Calculated properties

When Mn3CoSi4 (R3) is calculated with r²SCAN, the shear modulus is 107 GPa and the Young's modulus is 269 GPa.
We ran r²SCAN on Zr2Co5AlB2 (P4/mbm) and found that its log moment slope with log volume is 2.92 and its hydrostatic bulk modulus is 203 GPa.
We ran r²SCAN on NiCu₄Zn₄ (I4/mmm) and found that its interband ε2 (3 eV) is 11 and its interband ε2 (5 eV) is 6.2.
We ran r²SCAN+rVV10 on BaO (P63/mmc) and found that its shear modulus is 13 GPa and its Young's modulus is 37 GPa. In experiments on BaO (rock salt, Fm-3m), the shear modulus is 36.7 GPa (280 K, adiabatic, Hill average of single-crystal constants, ultrasonic pulse).
When hole carriers in BiTeSe₃ (P2₁/m) is calculated with r²SCAN+SOC (remark: The undoped crystal's own electrons and holes change the coefficient by 10 μV/K or more up to 10²¹ per cm³ at 300 K, up to 10²¹ at 600 K and up to 10²¹ at 900 K, and the second set's often at heavier doping and lower temperature too. Those values, of which some even have their sign reversed, hang on the overlap, and on giving electrons and holes the same relaxation time. r2SCAN can close a real gap. HSE06 gives these bands no gap), the Seebeck coefficient at 300 K (doping 1e+18 per cm³) is -1 μV/K, the Seebeck coefficient at 300 K (doping 1e+19 per cm³) is -1 μV/K, the Seebeck coefficient at 300 K (doping 1e+20 per cm³) is 0 μV/K and the Seebeck coefficient at 300 K (doping 1e+21 per cm³) is 4 μV/K.
We ran r²SCAN on ordered BaIn₁.₅Ga₂Al₀.₅ (P4̄m2) and found that its colour CIELAB (L*) is 82, its colour CIELAB (a*) is 0.00, its colour CIELAB (b*) is -3 and its colour CIELAB (C*) is 3.
When InGa₂UCl₈ (P2/m) is calculated with r²SCAN+rVV10, the energy above hull is 206 meV/atom, the cohesive energy is 3.49 eV/atom, the density is 3.37 g/cm³ and the formation energy with spin-orbit coupling is -1.400 eV/atom.
When V4Cr2Al3C3 (C2/c) is calculated with r²SCAN, the magnetic moment is 0.00 μB per atom.
When LaGa₆ (I4/mmm) is calculated with r²SCAN, the magnetic moment is 0.00 μB per atom.
When LaAuO₂ (R3̄m) ((0001) plane strained biaxially by +0.5%) is calculated with GGA-PBEsol (remark: without LO-TO splitting), the highest zone-center phonon is 641 cm⁻¹.
We ran EAM (force field) on Au3CuAg2 (C2/m) (+3% uniaxial strain along [010]) and found that its lowest optical phonon at the zone centre (negative if imaginary) is 70.28 cm⁻¹.
When AlP0.5Sb0.5/GaAs0.3125Sb0.6875 on InP(001) is calculated with HSE06+SOC, the hole barrier from the first layer into the second is -0.745 eV, the theoretical first layer's gap is 1.387 eV and the theoretical second layer's gap is 0.652 eV.
When Fe2VAl (Fm-3m) is calculated with r²SCAN, the mean phonon frequency is 290 cm-1, the Debye temperature of the mean phonon frequency is 557 K, the widest phonon gap is 42 cm-1, the zero point energy is 54.0 meV/atom and the isochoric specific heat at 298 K is 0.445 J/(g K).
When the (001) facet of rubidium tetrachlorocobaltate (Pnma) (terminated by Rb over 2 Cl, pattern: 1 of 2 that end so, from the bulk band edges) is calculated with HSE, the surface electron affinity is 2.07 eV.
When CdHfTa₂O₈ (C2/c) is calculated with HSE, the static dielectric constant is 20.6.
When BaTeF6 (Fdd2) is calculated with r²SCAN, the field gradient Vzz (Ba) is -11.5 ×10²¹ V/m², the field gradient's asymmetry (Ba) is 0.44, the quadrupole coupling size (Ba) is 65.5 MHz, the highest NQR line (Ba) is 33.8 MHz, the field gradient Vzz (Te) is -39.1 ×10²¹ V/m² and the field gradient's asymmetry (Te) is 0.06.